DFT results

formula & space group & system & method & remark & result \\
\hline
magnesium oxide MgO$_2$ & #205 & - & PBEsol+D3 & - & volume 9.5 Å³ per atom \\
TcSbO$_2$F$_8$ & #14 & (010) slab, top layer a half-occupied layer of O$_2$F$_2$, then Tc, 2 F, F, 2 F, SbOF$_2$, SbOF$_2$, 2 F, F, 2 F, Tc, O$_2$F$_2$ and Tc, from the bulk band edges & HSE06 & - & surface electron affinity 5.54 eV \\
ordered RuGe$_{0.5}$Si$_{0.5}$ & #123 & - & r2SCAN & metallic, and in good metals electrons carry most of the heat & bulk over shear modulus 2.54; longitudinal sound speed 6.35 km/s; transverse sound speed 3.22 km/s; mean sound speed 3.61 km/s; Debye temperature 457 K; minimum lattice thermal conductivity 1.3 W/(m K) \\
CaTa$_3$ON$_5$ & #144 & - & HSE06, of the electrons alone, at long wavelengths & - & refractive index 2.814; birefringence 0.151 \\